First-principles data

When the (111) surface of AlSb (Pm-3n) is calculated with r2SCAN+rVV10, the surface ionization potential (IP) is 5.25 eV. When AlSb (F-43m) is measured, the surface ionisation energy is 5.2 eV.
We ran HSE06 on the (111) facet of orthorhombic strontium tin oxide (Sr3Sn2O7) (Cmcm) (terminated by O over 2 Sr, from the bulk band edges) and found that its surface ionization potential (IP) is 5.58 eV.
We ran HSE06 on a tetragonal GeN4SnZn2(101) slab (I-4) (terminated by half a plane of Zn over N and Sn, from the bulk band edges) and found that its surface ionization potential (IP) is 5.91 eV.
When a sheet of monoclinic SeTe3W2 (P21/m) (1 layer) is calculated with rev-vdW-DF2 (remark: doubtful), the surface ionization potential (IP) is 5.12 eV.
We ran r2SCAN on the (001) surface of Ba2CaCu2HgO6 (P4/mmm) (ending in O over Ba, from the bulk band edges) and found that its surface ionization potential (IP) is 2.94 eV.
When the (001) surface of Sr3NiInO6 (C2/c) (ending in half a plane of Ni over O, from the bulk band edges) is calculated with r2SCAN+U, the surface ionization potential (IP) is 4.99 eV.
We ran HSE06 on the (102) surface of Cu2GaBS4 (I-4) (ending in S over Cu2GaBS2, from the bulk band edges) and found that its surface ionization potential (IP) is 6.09 eV.
We ran r2SCAN+rVV10 on the (111) surface of K2PdBr4 (P4/mmm) and found that its surface ionization potential (IP) is 6.19 eV.
When a monoclinic BiIO3Te(100) slab (P21/c) (terminated by I over Te, from the bulk band edges) is calculated with r2SCAN+rVV10, the surface ionization potential (IP) is 6.46 eV.
We ran r2SCAN+U on a beta-CrO4Sr2(100) slab (terminated by O (out of SrO) over Sr, SrO2, Cr, O, O, Cr, SrO2, O, Sr, SrO, SrO, O, Cr, O, O and CrO, from the bulk band edges) and found that its surface ionization potential (IP) is 3.00 eV.
We ran r2SCAN on a tetragonal intermetallic Zr2Pd2GaBi(101) slab (I-42d) (terminated by Pd over ZrBi, Pd and ZrGa, from the bulk band edges) and found that its surface ionization potential (IP) is 4.19 eV.
When the (110) surface of InGaAs2 (I-42d) (ending in As over InGa, from the bulk band edges) is calculated with r2SCAN+rVV10, the surface ionization potential (IP) is 5.11 eV.
We ran r2SCAN on the (100) facet of cubic barium yttrium niobium oxide (Ba2YNbO6) (Fm-3m) (terminated by YNbO4 over O, from the bulk band edges) and found that its surface ionization potential (IP) is 5.47 eV.
When a (010) film of gallium aluminum nitride (GaAlN2) (about 8 Å thick, with B for the outermost Ga) is calculated with HSEsol, the ionization potential (IP) is 5.98 eV.
We ran HSE06 on a triclinic MoO6Sb2(100) slab (P-1) (terminated by Sb over O and O, from the bulk band edges) and found that its surface ionization potential (IP) is 5.76 eV.
We ran r2SCAN on a monoclinic Bi2O2Se3Sr2(010) slab (C2/m) (terminated by Se (out of Bi2O2Se3Sr2) over Sr2Bi2O2Se2 (out of Bi2O2Se3Sr2) and Bi2O2Se3Sr2, from the bulk band edges) and found that its surface ionization potential (IP) is 5.12 eV.
We ran r2SCAN+rVV10 on the (10-11) surface of CsSmS2 (R-3m) (ending in half a plane of Cs over S, from the bulk band edges) (remark: 4f levels left out) and found that its surface ionization potential (IP) is 4.34 eV.
When a monoclinic Ba2O21Ta6Te2(111) slab (C2/m) (terminated by O over O, Te, O, Ba and O, from the bulk band edges) is calculated with HSE06, the surface ionization potential (IP) is 8.19 eV.
When a tetragonal O2TeY2(001) slab (I4/mmm) is calculated with r2SCAN, the surface ionization potential (IP) is 6.16 eV.
We ran r2SCAN on the (001) surface of Zn3(AsO4)2 (P21/c) (ending in half a plane of Zn over O, from the bulk band edges) and found that its surface ionization potential (IP) is 7.36 eV.
We ran r2SCAN on an orthorhombic cordierite Al4Mg2O18Si5(130) slab and found that its surface ionization potential (IP) is 7.12 eV.
When a tetragonal F2HK(100) slab (terminated by half a plane of KH over F, from the bulk band edges) is calculated with HSE06, the surface ionization potential (IP) is 8.95 eV.
We ran r2SCAN+rVV10 on the (0001) facet of rhombohedral thallium samarium selenide (TlSmSe2) (R-3m) (terminated by half a plane of Tl over Se, from the bulk band edges) (remark: 4f levels left out) and found that its surface ionization potential (IP) is 3.83 eV.
We ran r2SCAN on the (110) facet of triclinic gold scandium oxide (AuSc3O6) (P-1) (terminated by O over O and O, from the bulk band edges) and found that its surface ionization potential (IP) is 6.65 eV.
When the (01-12) surface of RbBO2 (R-3c) is calculated with r2SCAN, the surface ionization potential (IP) is 4.13 eV.
We ran r2SCAN on a trigonal Ba2H3I(10-11) slab (P-3m1) and found that its surface ionization potential (IP) is 4.48 eV.
When the (100) facet of monoclinic beryllium arsenide (BeAs2) (P21/c) (8.4 Å film) is calculated with r2SCAN, the surface ionization potential (IP) is 5.15 eV.
When the (11-20) facet of rhombohedral barium vanadium fluoride (BaVF6) (R-3) (7.4 Å film) is calculated with WC, the surface ionization potential (IP) is 5.48 eV.
We ran r2SCAN on the (210) facet of cubic copper nitride (Cu3N) (Pm-3m) (terminated by Cu over Cu2N, from the bulk band edges) and found that its surface ionization potential (IP) is 4.83 eV.
We ran HSE06 on the (010) facet of monoclinic lanthanum nickel titanium oxide (La2NiTiO6) (P21/c) (5.5 Å film) and found that its surface ionization potential (IP) is 5.83 eV.
We ran r2SCAN on a triclinic B2LaLuO6(001) slab (P-1) and found that its surface ionization potential (IP) is 6.09 eV.
When the (100) facet of kyawthuite (BiO4Sb) (terminated by half a plane of Bi over O, from the bulk band edges) is calculated with HSE06, the surface ionization potential (IP) is 6.28 eV.